Calculated properties

We ran r²SCAN+rVV10 on AgBSe₂ (P2₁, no. 4) and found that its E_f is -0.07 eV/atom. We ran r²SCAN on Sc₂In₂S (R3̄m, no. 166) and found that its E_f is -1.03 eV/atom. When ordered Hg₀.₄Cd₀.₆Te (R3m, no. 160) is calculated with HSE06, the E_f is -0.46 eV/atom. We ran PET-OMat-S (machine-learned potential) on Sr₂Au₄ZnAgAl₄ (C2/m, no. 12) and found that its E_f is -0.53 eV/atom. We ran PET-OMat-S (machine-learned potential) on CdIn₂Te₂Se₂ (C2, no. 5) and found that its E_f is -0.48 eV/atom. We ran r²SCAN on Ta₈Ga (I4/mmm, no. 139) and found that its E_f is -0.06 eV/atom. We ran r²SCAN on rutile HfO₂ and found that its E_f is -3.76 eV/atom. When HfO2 (phase not stated) is measured, the formation enthalpy is -1136 kJ/mol, or -3.925 eV/atom. We ran r²SCAN+rVV10 on RbTbS₂ (R3̄m, no. 166) and found that its E_f is -2.18 eV/atom. We ran r²SCAN on TiMn₂GaC₂ (P6₃/mmc, no. 194) and found that its E_f is -0.44 eV/atom. We ran r²SCAN-L on Rh₄NiPtAl₆ (I4/mmm, no. 139) and found that its E_f is -0.96 eV/atom. We ran r²SCAN on Y3ScSi2 (Immm) and found that its E_f is -0.66 eV/atom. When SrMg₄Ge₂ (P4₂/mnm, no. 136) is calculated with r²SCAN, the E_f is -0.39 eV/atom. We ran r²SCAN on TaTiHf₂Nb₂Si₄ (P2/m, no. 10) and found that its E_f is -0.81 eV/atom. We ran r²SCAN on Zr₂Si (I4/mmm, no. 139) and found that its E_f is -0.73 eV/atom. In the lab, Zr2Si (CuAl2 type, I4/mcm) shows a formation enthalpy of -50 kcal/mol, or -0.723 eV/atom (298 K). We ran r²SCAN+rVV10 on (ClO₂F)₂·HF (P1, no. 1) and found that its E_f is -0.57 eV/atom. We ran r²SCAN+rVV10 on Ba3CaP2Cl2 (Cm) and found that its E_f is -1.96 eV/atom.